{"formula": "orthorhombic Ba2Rh3Ir2B4", "sg": "#69", "xc": "r2SCAN", "real relative permittivity (n² − k²) at 633 nm": 6.0, "imaginary part of the relative permittivity at 633 nm": 15}
{"formula": "tetragonal PtCu4", "sg": "#87", "xc": "r2SCAN", "real relative permittivity (n² − k²) at 633 nm": -9.1, "imaginary part of the relative permittivity at 633 nm": 16}
{"formula": "cubic PdCu4Au", "sg": "#216", "xc": "r2SCAN", "real relative permittivity (n² − k²) at 633 nm": -6.0, "imaginary part of the relative permittivity at 633 nm": 25}
{"formula": "tetragonal LaTiTaGe2", "sg": "#119", "xc": "r2SCAN", "real relative permittivity (n² − k²) at 633 nm": 4.7, "imaginary part of the relative permittivity at 633 nm": 19}
{"formula": "tetragonal ScNb4Ru5", "sg": "#123", "xc": "r2SCAN", "real relative permittivity (n² − k²) at 633 nm": 13, "imaginary part of the relative permittivity at 633 nm": 24}
{"formula": "rhombohedral CaAg4Ga2", "sg": "#166", "xc": "r2SCAN", "real relative permittivity (n² − k²) at 633 nm": -19, "imaginary part of the relative permittivity at 633 nm": 8.8}
{"formula": "trigonal Mg4HfIn7", "sg": "#164", "xc": "r2SCAN", "real relative permittivity (n² − k²) at 633 nm": -29, "imaginary part of the relative permittivity at 633 nm": 32}
{"formula": "monoclinic Sr2Pd6InSb", "sg": "#12", "xc": "r2SCAN", "real relative permittivity (n² − k²) at 633 nm": 0.33, "imaginary part of the relative permittivity at 633 nm": 17}
{"formula": "rhombohedral Pd6Ag2BP", "sg": "#148", "xc": "r2SCAN", "real relative permittivity (n² − k²) at 633 nm": 0.81, "imaginary part of the relative permittivity at 633 nm": 21}
{"formula": "hexagonal ScHfB4", "sg": "#191", "xc": "r2SCAN", "real relative permittivity (n² − k²) at 633 nm": 9.9, "imaginary part of the relative permittivity at 633 nm": 9.3}
{"formula": "tetragonal LiY2AlO", "sg": "#123", "xc": "r2SCAN", "real relative permittivity (n² − k²) at 633 nm": 1.4, "imaginary part of the relative permittivity at 633 nm": 15}
{"formula": "Sr3Pt7Si2", "sg": "R-3m", "xc": "r2SCAN", "real relative permittivity (n² − k²) at 633 nm": -7.9, "imaginary part of the relative permittivity at 633 nm": 12}
{"formula": "monoclinic CaZr5N6", "sg": "#12", "xc": "r2SCAN", "real relative permittivity (n² − k²) at 633 nm": -8.0, "imaginary part of the relative permittivity at 633 nm": 1.8}
{"formula": "tetragonal Mg2Ir3PtSn4", "sg": "#115", "xc": "r2SCAN", "real relative permittivity (n² − k²) at 633 nm": -0.88, "imaginary part of the relative permittivity at 633 nm": 23}
{"formula": "MgPtZn", "sg": "P-6m2", "xc": "r2SCAN", "real relative permittivity (n² − k²) at 633 nm": -3.7, "imaginary part of the relative permittivity at 633 nm": 17}
{"formula": "WMo14Al", "sg": "P4/mmm", "xc": "r2SCAN", "real relative permittivity (n² − k²) at 633 nm": -4.3, "imaginary part of the relative permittivity at 633 nm": 31}